Q: What does DFT (r2SCAN) give for the (110) surface of LaSn (space group Cmcm) (ending in La over Sn)?
A: The surface energy γ is 1.14 J/m2.

Q: What does r²SCAN+D3(BJ) give for a (010)-oriented surface of monoclinic Bi2F8Zn (space group C2/m, #12) (7.3 Å film)?
A: The surface energy γ is 0.53 J/m2.

Q: What does DFT-PBEsol give for a (10-10)-oriented surface of hexagonal CaRh3Zn2 (space group P6/mmm, #191)?
A: The surface energy γ is 1.58 J/m2.

Q: What does DFT (r2SCAN) give for the (010) surface of Hf2ZrO (space group Cc)?
A: The surface energy γ is 2.00 J/m2.

Task: estimate the DFT (r2SCAN) result for the (121) surface of Sr2GaSbO6 (space group I4/m) (remark: may be polar).
Answer: surface energy γ 1.36 J/m2

Task: estimate the DFT (r2SCAN) result for a (111)-oriented surface of cubic Lu3O12Sb5 (space group I-43m, #217) (remark: may be polar).
Answer: surface energy γ 0.92 J/m2

Task: estimate the DFT (r2SCAN) result for a (01-11)-oriented surface of trigonal MoO6Sc2 (space group P321, #150).
Answer: surface energy γ 0.98 J/m2

Task: estimate the DFT (r2SCAN) result for the (310) surface of Zr4NbGa3 (space group I4/mcm).
Answer: surface energy γ 1.98 J/m2

Q: What does DFT (r2SCAN) give for the (010) surface of RbZnSn3 (space group Cmcm)?
A: The surface energy γ is 0.40 J/m2.

Q: What does DFT (r2SCAN) give for the (31-3) surface of AgMg2InSe4 (space group Cm)?
A: The surface energy γ is 0.44 J/m2.

Task: estimate the SevenNet-0 (machine-learned potential) result for the (10-10) surface of beta-Nb2C (space group P-31m) (20.2 Å film).
Answer: surface energy γ 2.39 J/m2

Task: estimate the r²SCAN+rVV10 result for a (101)-oriented surface of orthorhombic SbScTe3 (space group Pnma, #62) (Sb-terminated, with half a plane of Te and Te beneath).
Answer: surface energy γ 0.32 J/m2

Q: What does DFT (r2SCAN) give for the (01-1) surface of CoNi7Si8 (space group P-1) (ending in Ni over Si, Ni, Si, Si and Ni)?
A: The surface energy γ is 2.11 J/m2.

Q: What does r²SCAN+rVV10 give for a (110)-oriented surface of orthorhombic KPPbS4 (space group Pnma, #62)?
A: The surface energy γ is 0.30 J/m2.

Task: estimate the DFT (r2SCAN) result for the (0001) surface of Mg3V2O8 (space group R-3m) (4.6 Å film).
Answer: surface energy γ 2.11 J/m2

Task: estimate the DFT (r2SCAN) result for the (11-20) surface of Hf5BSb3 (space group P63/mcm).
Answer: surface energy γ 1.22 J/m2

Q: What does r²SCAN+rVV10 give for a (01-12)-oriented surface of rhombohedral AsCuSnTe (space group R3m, #160)?
A: The surface energy γ is 0.55 J/m2.

Q: What does DFT (r2SCAN) give for a (010)-oriented surface of orthorhombic scandium digermanide (space group Cmcm, #63)?
A: The surface energy γ is 1.28 J/m2.

Q: What does DFT-PBEsol give for a (010)-oriented surface of triclinic TiV5 (space group P-1, #2)?
A: The surface energy γ is 2.65 J/m2.

Q: What does r²SCAN+rVV10 give for a (010)-oriented surface of monoclinic Hg2STe (space group Cm, #8)?
A: The surface energy γ is 0.27 J/m2.

Task: estimate the DFT (r2SCAN) result for a (110)-oriented surface of orthorhombic Ba5Mg2 (space group Ibam, #72) (terminated by half a plane of Ba, with Mg beneath).
Answer: surface energy γ 0.40 J/m2

Q: What does DFT (r2SCAN) give for a (21-30)-oriented surface of hexagonal scandium trifluoride (space group P6/mmm, #191) (terminated by half a plane of ScF, with F beneath)?
A: The surface energy γ is 0.50 J/m2.

Task: estimate the hybrid DFT (HSE06) result for a (001)-oriented surface of triclinic Cu2LaNi (space group P-1, #2) (12.0 Å film) (remark: doubtful: it includes the strain energy of another functional's geometry).
Answer: surface energy γ 1.15 J/m2

Task: estimate the DFT (r2SCAN) result for the (310) surface of Mn2Be (space group I4/mcm).
Answer: surface energy γ 2.12 J/m2